Calculated properties

Crystal, Space group, Method, Result
PtNi2CuO5, No. 65, r2SCAN+U, volume of the conventional unit cell 1512 Å³; number of atoms in the cell 144
SnInPt, No. 216, PET-MAD-S 1.6 (machine-learned potential), unit cell volume 264.7 Å³; number of formula units Z 4
Ge4Si3C, No. 156, PBE, conventional cell volume 156.5 Å³; number of atoms in the cell 8
TaZr2HfN4, No. 156, HSE06, unit cell volume (8 atoms) 91.23 Å³; volume per atom 11.40 Å³